[r²SCAN+D3(BJ)] C6HF2N3O6 (C2): cell volume V = 445.8 Å³, number of formula units Z = 2
[PET-OMAD-S (machine-learned potential)] GeSc2Se2Te2 (I-4m2): volume of the conventional unit cell (Z = 2) = 357.7 Å³, volume per atom = 25.55 Å³
[DFT (r2SCAN)] potassium titanium molybdenum sulfide KTi2Mo7S18 (P-6m2): conventional cell volume (Z = 1) = 687.4 Å³, volume per atom = 24.55 Å³
[r²SCAN+U] Co2Au2O5 (P-1): cell volume (Z = 2) = 218.2 Å³
[DFT (PBE)] AsIn2P (Cm): cell volume V = 448.0 Å³, number of formula units Z = 4, volume per atom = 28.00 Å³
[PET-MAD-S 1.6 (machine-learned potential)] Hf2Ag (I4/mmm): unit-cell volume = 122.6 Å³, number of atoms in the cell = 6, volume per atom = 20.43 Å³
[PET-OMAD-S (machine-learned potential)] CaB2SnO6 (R-3): unit cell volume (hexagonal axes, 30 atoms) = 329.6 Å³
[DFT (PBEsol)] tantalum nickel phosphide TaNi2P2 (P-3m1): unit cell volume (5 atoms) = 66.13 Å³, volume per atom = 13.23 Å³
[DFT (PBEsol)] GeOP2Si (P21): unit-cell volume = 185.6 Å³, number of formula units Z = 2
[DFT (r2SCAN)] Co3Ag2Cu2 (R3m): cell volume (hexagonal axes, 21 atoms) = 273.5 Å³
[DFT (r2SCAN)] S4Sc4Se (C2/m): volume of the conventional unit cell = 365.6 Å³, number of formula units Z = 2, volume per atom = 20.31 Å³
[DFT (PBEsol)] wurtzite GaN: volume of the unit cell = 45.50 Å³, number of formula units Z = 2, volume per atom = 11.37 Å³
[SevenNet-0 (machine-learned potential)] AsCuF4 (R-3m): unit cell volume (hexagonal axes, Z = 3) = 225.3 Å³
[hybrid DFT (HSE06)] MgZn4Se4Te (Imm2): conventional cell volume = 498.6 Å³, number of formula units Z = 2
[r²SCAN+D3(BJ)-ATM] RhClBr2 (C2/m): cell volume = 402.2 Å³, number of formula units Z = 4
[DFT (PBEsol)] monoclinic O3Y2 (C2/m): conventional cell volume = 404.4 Å³, number of formula units Z = 6
[DFT (PBEsol)] TiRuIrIn (F-43m): conventional cell volume = 243.9 Å³, number of atoms in the cell = 16
[DFT (r2SCAN)] Sr-Ni-Ga compound SrNi2Ga9 (P6/mmm): unit cell volume = 210.4 Å³, number of atoms in the cell = 12
[DFT (r2SCAN)] Fe3Al2Si (P63/mmc): unit cell volume (12 atoms) = 149.9 Å³
[DFT (r2SCAN)] Al10F36MgNiTl2 (P-1): conventional cell volume (Z = 1) = 609.0 Å³
[PET-OMat-S (machine-learned potential)] A15 Nb3Si (Pm-3n): volume of the unit cell (8 atoms) = 134.8 Å³
[DFT (PBEsol)] cadmium hafnium oxide CdHfO3 (R3c): cell volume V (hexagonal axes, Z = 6) = 378.3 Å³
[r²SCAN+rVV10] WPtS2Se2 (C2/m): unit-cell volume (Z = 2) = 247.5 Å³
[MACE-MPA-0 (machine-learned potential)] tantalum palladium silicide Ta3PdSi4 (Pm) (remark: doubtful: it relaxed to a cell whose proportions differ from the given one's by over 8%): volume of the conventional unit cell = 120.9 Å³, number of atoms in the cell = 8
[DFT (r2SCAN)] B2HfOsReTa2 (Amm2): unit cell volume = 187.5 Å³, number of atoms in the cell = 14
[DFT (PBEsol)] Bi4Cd3Cu4Ge (P-43m): conventional cell volume = 261.9 Å³, number of atoms in the cell = 12, volume per atom = 21.82 Å³
[DFT (r2SCAN)] IrGe4 (Ccce): unit cell volume (Z = 4) = 345.9 Å³, volume per atom = 17.29 Å³
[DFT (PBEsol)] tetrataenite (FeNi): unit cell volume (2 atoms) = 21.52 Å³
[MS0] Pt-Cu-Sn compound PtCu2Sn2 (P-6m2): unit cell volume = 88.81 Å³, number of atoms in the cell = 5, volume per atom = 17.76 Å³
[DFT (r2SCAN)] Cu8S3Se3 (R-3m): conventional cell volume (hexagonal axes, 42 atoms) = 730.8 Å³, volume per atom = 17.40 Å³
[DFT (r2SCAN)] yttrium cobalt manganese oxide Y2CoMnO6 (P21/c): cell volume (20 atoms) = 217.8 Å³
[PET-OMAD-S (machine-learned potential)] P3PbSbSn2Zn (P1): cell volume = 213.2 Å³, number of formula units Z = 1, volume per atom = 26.65 Å³